Simulation summary

According to HSE06+BSE, Ruddlesden-Popper Ba<sub>2</sub>ZrO<sub>4</sub> has a refractive index n at 589 nm with electron-hole interaction of 2.161.